Calculated properties

L10 MnAl
functional: r²SCAN, harmonic
upper bound over lower bound of the lowest forbidden phonon frequency range (DFT-r2SCAN, 1 if there is none): 1
r2SCAN-calculated energy of zero-point motion: 44.8 meV/atom
entropy of lattice vibrations at 298 K at the r2SCAN level: 47.8 J/(mol K)

Cu2Cr3TiSe8 (R-3m)
functional: r²SCAN
energy above the hull (EAH): 2 meV/atom
atomization energy per atom: 3.90 eV/atom
total density of states (TDOS) at E_F: 0.31 per eV per atom
γ_bare: 10.2 mJ/(mol K²)
ρ_calc: 5.64 g/cm^3

Au4Zn2Sn3 (C2/m)
functional: r²SCAN
energy above the hull (EAH): 104 meV/atom
atomization energy per atom: 3.00 eV/atom
total density of states (TDOS) at E_F: 0.33 per eV per atom
γ_bare: 7.11 mJ/(mol K²)
ρ_calc: 11.24 g/cm^3
formation energy E_f calculated with spin–orbit coupling (SOC): -0.067 eV/atom

PdPtBr6 (R-3)
functional: PBEsol+DMFT
Sommerfeld coefficient: 24.904 mJ/(mol K²)

LaMgCuP2 (P3m1)
functional: r²SCAN
phonon entropy at 50 K: 15.5 J/(mol K)
phonon entropy at 100 K: 50.5 J/(mol K)
phonon entropy at 200 K: 112.0 J/(mol K)
phonon entropy at 298 K: 155.5 J/(mol K)
phonon entropy at 600 K: 238.5 J/(mol K)
phonon entropy at 1000 K: 301.5 J/(mol K)

TiTa4W3 (Pmmm)
functional: r²SCAN
energy above the hull (EAH): 22 meV/atom
atomization energy per atom: 7.61 eV/atom
total density of states (TDOS) at E_F: 0.84 per eV per atom
γ_bare: 15.84 mJ/(mol K²)
ρ_calc: 16.2 g/cm^3
formation energy E_f calculated with spin–orbit coupling (SOC): -0.061 eV/atom

TaW (Cm)
functional: r²SCAN
energy above the hull (EAH): 13 meV/atom
atomization energy per atom: 8.06 eV/atom
total density of states (TDOS) at E_F: 0.69 per eV per atom
γ_bare: 3.26 mJ/(mol K²)
ρ_calc: 17.98 g/cm^3
formation energy E_f calculated with spin–orbit coupling (SOC): -0.091 eV/atom

NaMgH3 (Pnma)
functional: r²SCAN
heat capacity C_v at 50 K: 11.0 J/(mol K)
heat capacity C_v at 100 K: 30.0 J/(mol K)
heat capacity C_v at 200 K: 52.0 J/(mol K)
heat capacity C_v at 298 K: 69.0 J/(mol K)
heat capacity C_v at 600 K: 99.5 J/(mol K)
heat capacity C_v at 1000 K: 114.0 J/(mol K)